We ran MACE-MPA-0 (machine-learned potential) on HfTiSi2O8 (I-4m2) and found that its volume of the conventional unit cell is 252.4 Å³ and its number of formula units Z is 2.
When MgZnSe2 (#115) is calculated with LDA, the volume of the conventional unit cell is 93.40 Å³ and the number of formula units Z is 1.
When (NO)F·3HF (#9) is calculated with r²SCAN+rVV10, the volume of the conventional unit cell (36 atoms) is 358.6 Å³ and the volume per atom is 9.960 Å³.
We ran r²SCAN on TaTiMo10 (#2) and found that its volume of the conventional unit cell (12 atoms) is 189.5 Å³ and its volume per atom is 15.79 Å³.
We ran r²SCAN on NaAgF3 (#14) and found that its volume of the conventional unit cell (20 atoms) is 279.8 Å³.
We ran rev-vdW-DF2 on MoReSe4 (P-6m2) and found that its volume of the conventional unit cell (Z = 1) is 121.3 Å³ and its volume per atom is 20.22 Å³.
When RbBa2P5O15 (#7) is calculated with LDA, the volume of the conventional unit cell (46 atoms) is 654.6 Å³.
We ran PET-OMat-S (machine-learned potential) on Ag2HgSI2 (#36) and found that its volume of the conventional unit cell (24 atoms) is 790.4 Å³ and its volume per atom is 32.93 Å³.
We ran r²SCAN+rVV10 on Ag2SnSe3 (Fdd2) and found that its volume of the conventional unit cell (Z = 16) is 2523 Å³ and its volume per atom is 26.28 Å³.
We ran SevenNet-0+D3(BJ) (machine-learned potential) on ordered In2S2.5Se0.5 (#5) and found that its volume of the conventional unit cell (20 atoms) is 454.9 Å³ and its volume per atom is 22.75 Å³.
We ran r²SCAN on VIr2TeSe5 (#8) and found that its volume of the conventional unit cell (18 atoms) is 379.0 Å³.
We ran optB88-vdW on SrPbZr2O6 (#123) and found that its volume of the conventional unit cell (10 atoms) is 145.6 Å³.